Computed values

r2SCAN meta-GGA predicts that La3IrGe3 (C2/m) has a magnetization of 0.061 T and a spin polarisation at the Fermi level of 8 %.